First-principles data

r2SCAN+rVV10 run on C16H14N2O (P21/m) finished: volume = 9.3 Å³ per atom
DD-RSH-CAM run on beta-BaZrP2O8, O vacancy defect (VO) (remark: further charges may be stable; The perfect crystal gains by a distortion that a defect or a carrier set off in another calculation, so it is probably unstable at 0 K, and these numbers are for the undistorted form) finished: transition level above valence band (+2/+1) = 3.85 eV, transition level below conduction band (+2/+1) = 4.26 eV, transition level above valence band (+1/0) = 4.45 eV, transition level below conduction band (+1/0) = 3.67 eV